Calculated properties

Pb2Cd2S3Te (R3m, rhombohedral) was studied in DFT (r2SCAN), where its unit cell volume (hexagonal axes, 24 atoms) equals 763.2 Å³.
La3PtZn3 (Imm2, orthorhombic) was studied in DFT (r2SCAN), where its unit cell volume (14 atoms) equals 354.2 Å³.
YAu2Ga2 (P4/nmm) was studied in DFT (PBEsol), where its unit cell volume (Z = 2) equals 191.9 Å³ and its volume per atom equals 19.19 Å³.
Ga4Al2N5Sb (P3m1) was studied in PET-OMat-S (machine-learned potential), where its volume of the unit cell (Z = 1) equals 170.5 Å³.